First-principles data

* ordered Ga₀.₅Al₀.₅As [P3m1], under 4 GPa pressure: DFT-PBEsol theoretical minimum direct energy gap 0.953 eV
* ditantalum silicide [I4/mcm]: PET-OMAD-S (machine-learned potential) bulk elastic modulus 192 GPa
* Hf3TcNi2Sb3 [Imm2]: DFT (r2SCAN) V/N 19.6 Å³ per atom
* CsIrSe₂ [R3m]: DFT-PBE magnetic moment 0.00 Bohr magnetons per atom
* GaP–GaAs alloy (20% GaAs) doped with Zn to 10^19.3 cm⁻³ and grown at 1000 °C at anion share 0.48: HSE (33% exact exchange) defect energies in mass action (remark: in holes, at the solubility limit) log10 of the doping limit in cm⁻³ 19.61
* NaCl-type calcium monoselenide: DFT-PBEsol GH 34.86 GPa, Hill-averaged Young's modulus 85.55 GPa, elastic stiffness c11 118.8 GPa, elastic stiffness c12 18.97 GPa, elastic stiffness c44 27.31 GPa
* rock-salt CsCl [Fm-3m]: DFT-PBE GH 6.65 GPa, Hill-averaged Young's modulus 17.13 GPa, elastic stiffness c11 29.89 GPa, elastic stiffness c12 5.35 GPa, elastic stiffness c44 4.30 GPa; vs experiment: CsCl (CsCl structure, Pm-3m): shear modulus 9.91 GPa (polycrystal, 298 K, Voigt-Reuss-Hill average of single-crystal constants, from single-crystal elastic constants), Young's modulus 25.17 GPa (polycrystal, 298 K, Voigt-Reuss-Hill average of single-crystal constants, from single-crystal elastic constants)
* hexagonal close-packed elemental magnesium, +4.5% biaxial strain parallel to (101̄0): DFT-PBEsol (remark: doubtful) strain energy 12.17 meV/atom